| crystal | symmetry | method | phonon energy at 50% accumulation of the 77 K electrical resistivity [meV] |
|---|---|---|---|
| Hf2Pd | I4/mmm, no. 139 | PBEsol with spin–orbit coupling | 11 |
| Sm3Rh2 | R-3 | DFT (r2SCAN) | 7.5 |
| Pd2Ga3 | P-3m1, no. 164 | DFT (r2SCAN) | 11 |
| PdAuBi2 | P-3m1, no. 164 | PBEsol with spin–orbit coupling | 7.1 |
| SrPtSi | P213 | DFT (r2SCAN) | 9.5 |
| LaPdCuAl5 | Imm2, no. 44 | DFT (r2SCAN) | 13 |
| PrPt3B | P4mm, no. 99 | DFT (r2SCAN) | 11 |
| LaPtGe2 | Cmcm, no. 63 | PBEsol with spin–orbit coupling | 9.0 |